Calculated properties

- Ba2MgAu4Si3 (space group P-4m2): r2SCAN shear modulus μ 34.1 GPa, elastic modulus 89.3 GPa, Poisson ratio 0.31, density 8.88 g/cm3, bulk modulus under hydrostatic loading 78.0 GPa, universal anisotropy index A^U 0.37
- FeYF6 (space group R-3): r²SCAN+U ratio of bulk to shear moduli (K/G) 0.46, longitudinal wave velocity 3.24 km/s, shear sound velocity 2.42 km/s, mean sound speed 2.60 km/s, Debye temperature 308 K, minimum lattice thermal conductivity 0.71 W/(m K)
- C19H14F2O5 (space group P-1): r²SCAN+rVV10 energy above the hull (EAH) 286 meV atom⁻¹, atomization energy per atom 5.19 eV/atom, density 1.58 g/cm3
- CePbI6 (space group C2/c): r²SCAN+rVV10 I 5p orbital occupancy per atom 5.2, normalized first moment of the occupied I 5p projected density of states about the VBM -1.37 eV
- Mn2TaTi3 (space group P4/mmm): r2SCAN Curie point 459 K, mean-field critical temperature 632 K, Weiss temperature 632 K, magnon band width 371 meV
- Ba3Se2S (space group C2/c): r²SCAN+rVV10 C44 33.4 GPa, C55 33.5 GPa, C66 25.2 GPa, C15 -12.0 GPa, C25 11.8 GPa, C35 -0.2 GPa
- Zn9Y3Si2 (space group Immm): r2SCAN bulk modulus 88 GPa
- amorphous La52Al48 oxynitride with 18% N: r²SCAN+rVV10 (remark: a learned potential made the glass; this method failed its lab check; its conductivities tend to be low) Allen–Feldman thermal conductivity κAF at 300 K 0.743 W/(m K), α(300 K) 0.356 mm²/s
- TiSiO4 (titanium orthosilicate) (space group Pmc21): PBEsol polycrystalline transverse sound velocity 3.786 km/s, Debye temperature from elastic wave velocities 510.5 K
- ilmenite-type CaSnO3(10-14) covered by C-type Pr2O3(110): r²SCAN+rVV10 work of separation 1.67 J m-2, minimum atom–atom distance between film and substrate 2.05 Å, interface dipole Δ -1.68 eV
- Al3MnLa (space group Pm-3m): r2SCAN net magnetization 0.0 μB per atom
- brownmillerite-type GaFeCa2O5, (010) facet, outermost layer a half-occupied layer of O, subsurface Ca, from the bulk band edges: r²SCAN+U surface electron affinity (EA) 2.4 eV
- U2PbSrO8 (space group R-3m): r²SCAN shifted to the HSE06 gap energy at which direct absorption first reaches 1 per micrometre 3.40 eV, calculated absorption onset relative to the band gap 0.27 eV, energy at which direct absorption first reaches 10 per micrometre 3.66 eV, direct absorption coefficient at 589 nm 0.00 per μm, ideal solar cell efficiency for a 0.5 μm thick absorber with direct absorption only 1.4 %
- Y2ZrIn (space group P4/mmm): r2SCAN average interband dielectric loss factor ε″ over the 800–2500 nm band 34
- Pt5PdS12 (space group C2/m): rev-vdW-DF2 CBM effective mass 0.29 m0
- CuMg2InS4 (space group I-42m): r2SCAN (remark: signs depend on the cell's orientation) linear electrooptic coefficient r63 (electronic only) 0.63 pm/V, linear electrooptic coefficient r41 (electronic only) 0.70 pm/V
- BiHgAs (space group R3m): HSE06 calculated fundamental gap including spin–orbit effects 0.00 eV
- WNb14Ta (space group Cmmm): r2SCAN Nb–W nearest-neighbor distance 2.81 Å, first-neighbor distance r(Nb–Nb) 2.84 Å, Ta–Nb nearest-neighbor distance 2.84 Å
- Al3GaLi4O8 (space group R-3m): r2SCAN magnitude of CQ(Al) 2.14 MHz, maximum aluminum nuclear quadrupole resonance (NQR) frequency 0.634 MHz
- Pt3Ni (space group Cmmm): r2SCAN nickel electric field gradient (Vzz) -4.10 ×10²¹ V/m², ηQ(Ni) 0.75, magnitude of CQ(Ni) 16.1 MHz, maximum nickel nuclear quadrupole resonance (NQR) frequency 8.75 MHz
- Ta4Cr3C7 (space group R3), spins parallel: AM05 net magnetization 0.3 μB per atom
- Sc6As2SeS3 (space group C2/m): r2SCAN ε″ (interband, 3 eV) 5.4, ε″ (interband, 5 eV) 7.3
- ZrPbAg2F8 (space group Pmmm): r2SCAN calculated Eg (direct) 3.34 eV, calculated fundamental gap including spin–orbit effects 3.14 eV
- orthorhombic SrHfO3(010) covered by hexagonal AuSn(10-10): r²SCAN+rVV10 (remark: this method failed a lab check: work of separation) work of separation 0.795 J m-2